Calculated properties

CaK2Br4 (space group Pbam, orthorhombic) was studied in r2SCAN+rVV10, where its unit cell volume equals 470.4 Å³, its number of formula units Z equals 2 and its volume per atom equals 33.60 Å³.